Calculated properties

TaBaAsO6 (P312); DFT-r2SCAN; minimum As–O interatomic distance 1.85 Å; minimum Ta–O interatomic distance 1.99 Å; minimum Ba–O interatomic distance 2.71 Å
GaCd2SbS2 (Cmc21); r2SCAN+rVV10; formation energy -0.57 eV per atom
In2TeS5 (P1); r2SCAN+rVV10; E above hull 114 meV per atom; cohesive energy 3.27 eV per atom; ρ 3.89 g cm⁻³; ΔEf with SOC -0.364 eV per atom
TaAcON2 (P1); DFT-r2SCAN; minimum Ta–N interatomic distance 1.89 Å; minimum Ta–O interatomic distance 2.08 Å; minimum Ac–O interatomic distance 2.55 Å; minimum Ac–N interatomic distance 2.63 Å
Ni3Fe (I4/mmm), isolated Pd solute atom; DFT-r2SCAN (remark: it replaces Ni); enthalpy of dissolution per solute atom at saturation 0.35 eV; volume change 5.3 Å³ per solute atom; μ_solute 0.2 Bohr magnetons
RuAgSr2O6 (R3); DFT-r2SCAN; saturation magnetisation μ_0M_s 0.088 T
TlNa4I5 (010) surface (Immm), 13.2 Å thick layer; DFT-PBEsol; E_surf 0.09 J/m^2
amorphous Si19.9Ge10.1Ca4.9O65; r2SCAN+rVV10 (remark: a learned potential made the glass); mass density 2.93 g cm⁻³
CoSbTe (P2/m); DFT-r2SCAN; total spin moment M_spin with spin–orbit coupling (SOC) 0.18 μB per formula unit
Li7TaO6 (R3), -0.5% biaxial strain in the (10-10) plane; GLLB-SC (remark: doubtful); me* 3.78 m0
Cr3GeB4 (Pmmm); DFT-PBEsol; volume per atom 8.5 Å^3/atom
Fe4ULiSb4 (Cmmm); PET-OMat-S (machine-learned potential); formation energy 0.05 eV per atom
WLiNa2O3F3 (R3); r2SCANh; volume per atom 12.2 Å^3/atom
SrCa4Pd2 (P21/m); DFT-r2SCAN; worst-axis resistivity scaling figure of merit ρ0 × λ 35.8 ×10⁻¹⁶ Ω m²
Tl2PrBiS4 (P2/m); r2SCAN+rVV10; minimum Bi–S interatomic distance 2.84 Å; minimum Pr–S interatomic distance 2.86 Å; minimum Tl–S interatomic distance 3.20 Å
MgAg2BaF6 (P21/c); DFT-r2SCAN; effective electron mass in the b direction 0.52 m0; me* (20° from [100]) 0.53 m0; effective mass of electrons at an angle of 20° to the normal of the ab plane 0.54 m0